Sc2GeC [P63/mmc] was studied in MACE-MPA-0 (machine-learned potential), where its cell volume equals 133.7 Å³ and its number of atoms in the cell equals 8. Within PET-OMat-S (machine-learned potential), tetragonal LaHfIr<sub>2</sub> [P4/mmm, no. 123] is found to have a conventional cell volume (4 atoms) of 80.38 Å³. Within r²SCAN+rVV10, orthorhombic NaGeCl<sub>3</sub> [P2<sub>1</sub>2<sub>1</sub>2<sub>1</sub>, no. 19] is found to have a unit cell volume of 500.2 Å³ and a number of formula units Z of 4. orthorhombic PtGe<sub>2</sub> [Pnnm, no. 58] was studied in TPSS, where its unit-cell volume (Z = 2) equals 107.1 Å³ and its volume per atom equals 17.86 Å³. monoclinic Cu<sub>2</sub>SiSe<sub>3</sub> [P2<sub>1</sub>/c, no. 14] was studied in PET-MAD-S 1.6 (machine-learned potential), where its cell volume V equals 499.0 Å³ and its number of formula units Z equals 4. monoclinic Ta<sub>3</sub>Si<sub>3</sub>C<sub>5</sub> [Cm, no. 8] was studied in DFT (PBEsol), where its conventional cell volume equals 230.7 Å³, its number of formula units Z equals 2 and its volume per atom equals 10.49 Å³. Within DFT (r2SCAN), trigonal Rb<sub>2</sub>GdTmO<sub>4</sub> [P-3m1, no. 164] is found to have a unit cell volume (Z = 1) of 135.9 Å³. Within DFT (r2SCAN), rhombohedral Bi<sub>6</sub>O<sub>8</sub>Te [R-3, no. 148] is found to have a unit cell volume (hexagonal axes) of 964.2 Å³ and a number of formula units Z of 3. orthorhombic Mo<sub>3</sub>WS<sub>8</sub> [Imm2, no. 44] was studied in GFN1-xTB (tight binding) (remark: doubtful: it relaxed to a cell whose proportions differ from the given one's by over 8%), where its unit cell volume equals 421.8 Å³ and its number of formula units Z equals 2. Within hybrid DFT (HSE06), CrSi2-type TaGe<sub>2</sub> is found to have a cell volume of 143.6 Å³ and a number of formula units Z of 3. Within DFT (r2SCAN), orthorhombic Ti<sub>6</sub>Pd<sub>5</sub>Cu [Immm, no. 71] is found to have a volume of the conventional unit cell (Z = 2) of 365.5 Å³ and a volume per atom of 15.23 Å³. trigonal In<sub>2</sub>GaAsSb<sub>2</sub> [P3m1, no. 156] was studied in r²SCAN+D4, where its volume of the conventional unit cell equals 183.0 Å³ and its number of atoms in the cell equals 6. ZrSe2 [Fd-3m] was studied in hybrid DFT (HSE06), where its cell volume V equals 1274 Å³ and its number of atoms in the cell equals 48. Within DFT (r2SCAN), monoclinic Zr<sub>4</sub>TaB<sub>2</sub> [Pm, no. 6] is found to have a conventional cell volume (Z = 1) of 120.4 Å³. Within DFT (r2SCAN), cubic AlSI [P2<sub>1</sub>3, no. 198] is found to have a conventional cell volume of 1568 Å³, a number of atoms in the cell of 48 and a volume per atom of 32.67 Å³. Within DFT (PBEsol), Be2SnZn2Te5 [Imm2] is found to have a volume of the unit cell of 545.6 Å³ and a number of formula units Z of 2.